DFT results

[r²SCAN + SOC] C16H13NO5S2Se (space group P21, no. 4): valence spin splitting = 0.00 meV, conduction spin splitting = 0.00 meV
[r²SCAN + SOC] C4H7O2N (space group P21, no. 4): valence spin splitting = 0.00 meV, conduction spin splitting = 0.00 meV
[r²SCAN + SOC] B6 Ba3 Ge2 O16 (space group P-1, no. 2): valence spin splitting = 0.00 meV, valence spin splitting coefficient α = 0.00 eV Å, conduction spin splitting = 0.00 meV, conduction spin splitting coefficient α = 0.00 eV Å
[r²SCAN + SOC] Ba2 O6 Sr1 Te1 (space group R-3, no. 148): valence spin splitting = 0.00 meV, valence spin splitting coefficient α = 0.00 eV Å, conduction spin splitting = 0.00 meV, conduction spin splitting coefficient α = 0.00 eV Å
[r²SCAN + SOC] CaS2O7 (space group P-1): valence spin splitting = 0.00 meV, valence spin splitting coefficient α = 0.00 eV Å, conduction spin splitting = 0.00 meV, conduction spin splitting coefficient α = 0.00 eV Å
[r²SCAN + SOC] LaIrSe3 (space group Pnma): valence spin splitting = 0.00 meV, valence spin splitting coefficient α = 0.00 eV Å, conduction spin splitting = 0.00 meV, conduction spin splitting coefficient α = 0.00 eV Å
[r²SCAN + SOC] Ag1 Mg2 Np1 O6 (space group R3, no. 146): valence spin splitting = 100 meV, conduction spin splitting = 37 meV
[r²SCAN + SOC] Fr4AuBr3 (space group Cmmm): valence spin splitting = 0.00 meV, valence spin splitting coefficient α = 0.00 eV Å, conduction spin splitting = 0.00 meV, conduction spin splitting coefficient α = 0.00 eV Å